Formula  Space group  System  Method  Remark  Result
Rh2In3  I4/mmm  -  r2SCAN+rVV10  -  formation enthalpy -0.3 eV/atom
KNaPrNbO5  P4/nmm, no. 129  -  r²SCAN  -  highest lattice vibrational frequency 853 cm-1; highest long-wavelength LO phonon frequency ωLO 853 cm-1; average phonon frequency ⟨ω⟩ 307 cm-1; Debye temp. (from avg. phonon frequency) 590 K; width of the largest phonon bandgap 60 cm-1; E_ZPE 57.2 meV/atom
YCrIn5  P4/mmm, no. 123  -  r²SCAN  -  mean atomic volume 24 Å3/atom
Mg2RhCu3  P6_3/mmc, no. 194  -  r²SCAN  -  D_calc 6.57 g cm⁻³; decomposition energy (negative if stable) 39 meV/atom; atomisation energy per atom 3.62 eV/atom; N(EF) 0.48 per eV per atom
Y2PdPt3In2  P3m1, no. 156  -  r²SCAN  -  hyperbolic bandwidth 0.00 eV; average interband ε₂ between 800 and 2500 nm 36
Cr2NiAu  P4/mmm  -  vdW-DF  -  DOS within ~0.4 eV of EF 1.068 states/eV per atom; largest on-site spin moment 2.402 μB
C14H12CuN2O8S2  P-1, no. 2  -  r2SCAN+rVV10  -  ratio of bulk modulus to shear modulus 2.03; P-wave velocity VP 3.80 km s⁻¹; sound velocity vT (shear mode) 2.07 km s⁻¹; mean sound speed 2.31 km s⁻¹; Debye temperature 323 K; minimum lattice thermal conductivity κ_min 0.97 W m⁻¹ K⁻¹
V4N3  I4/mmm, no. 139  lattice fixed to that of Nb4N3  r²SCAN  -  average nearest-neighbor distance 2.066 Å; d_avg (V site to first-shell neighbours) 2.164 Å
SrTiO3  Imma, no. 74  H at an interstitial site (H_i)  HSE  By its imaginary polar vibration the perfect crystal would distort at 0 K, and these numbers are for the undistorted form  ε(0/+1) − Ev 3.38 eV; Ec − ε(0/+1) 0.00 eV
Ca3Mg7Al2  R-3m, no. 166  -  r²SCAN  -  400–700 nm absorption cross section per volume of a sphere in water in the small-particle limit 18 μm²/μm³; 700–1350 nm absorption cross section per volume of a sphere in water in the small-particle limit 3.1 μm²/μm³
ZrB12(110)/LiAlGe(110)  -  -  r2SCAN+rVV10 with HSE06 band edges  this method failed a lab check: a barrier's change between two metals on one substrate  electron injection barrier 0.40 eV; hole injection barrier -0.08 eV
MgHf2CoNi2Sb2As  P3m1, no. 156  -  r²SCAN  -  rigidity modulus 74 GPa; Young's modulus of elasticity 186 GPa